At the r2SCAN level, Bi4As2Se3 (P-3m1) shows an E_form of -0.23 eV/atom. According to MS-PBEl, monoclinic Au2Ag3 (P2/m) has an E_form of -0.05 eV/atom. At the r2SCAN level, the orthorhombic YNiGa2 (021) surface (Cmcm) (Y termination above Ga) shows a surface relaxation Δz of the outer Y atoms (relative to the slab center, outward positive) of -0.10 angstrom. At the r2SCAN level, tetragonal NiRh3In4 (I4/mmm) shows a reflectivity (450 nm) of 42 %, a reflectivity (550 nm) of 46 %, a reflectivity (633 nm) of 50 % and a reflectivity (650 nm) of 51 %. At the r2SCAN level, cubic Y4RhIn12 (Im-3m) shows a small-sphere absorption in water over the 400–700 nm range of 13 μm²/μm³ and a small-sphere absorption in water over the 700–1350 nm range of 4.3 μm²/μm³. According to r2SCAN and r2SCAN+rVV10, BaAg2HfS4 (I222) has a static dielectric constant κ of 12.1. According to r2SCAN, the tetragonal MoCo3Al2 (101) surface (P4/mmm) (film 7.9 angstroms in thickness) has a mean nearest-neighbour distance of 2.409 angstrom, a film thickness (nucleus to nucleus) of 7.067 angstrom and a smallest interatomic separation of 2.365 angstrom. According to MACE-MPA-0 (machine-learned potential), tetragonal MgCdY6In4 (P4/mmm) has a shear modulus (VRH average) of 24.03 GPa, a Young's modulus (Voigt–Reuss–Hill average) of 63.03 GPa, a C11 of 70.17 GPa, a C12 of 48.33 GPa, a C13 of 48.50 GPa and a C33 of 70.92 GPa. According to r2SCAN+U+rVV10, triclinic tungsten trichloride (P1) has a convex hull distance ΔE_hull of 253 meV/atom and a crystal density of 5.18 g/cm^3. At the HSE06 level, C12H22Cl2CoN2O12 (P-1) shows a theoretical minimum direct band gap of 3.90 eV. At the r2SCAN+SOC level, the (010) surface of NbW3Mo (Fmm2) (6.7 Å film) (remark: doubtful: it includes the strain energy of another functional's geometry) shows an E_surf of 3.31 J/m^2. According to r2SCAN+rVV10 with HSE06 band edges, Vac(In) in tetragonal In2AlSb3 (I-4m2) has a no. of unpaired electrons for defect charge 0 of 1, a no. of unpaired electrons for defect charge -1 of 0.00, a no. of unpaired electrons for defect charge -2 of 1 and a no. of unpaired electrons for defect charge -3 of 0.00.